| compound | space group | case | functional | result |
|---|---|---|---|---|
| (10$\bar{1}$0)-oriented BaCoO$_2$ surface | P3$_1$21, trigonal | outermost layer CoO, subsurface Ba, from the bulk band edges | r2SCAN+U | surface ionization energy 3.42 eV |
| NbPd$_2$ | Immm, orthorhombic | - | rev-vdW-DF2 | lowest optical phonon at the zone centre (negative if imaginary) 132.9 cm⁻¹ |
| SrBiS$_2$F | P4/nmm, tetragonal | - | r2SCAN+rVV10 | exfoliation energy 34.4 meV/Å²; exfoliation energy 56 meV/atom; layer ionisation energy 5.30 eV; layer electron affinity 4.17 eV |
| Heusler Pd$_2$TiAl | Fm$\bar{3}$m, cubic | - | DFT-r2SCAN | energy of formation -0.77 eV/atom |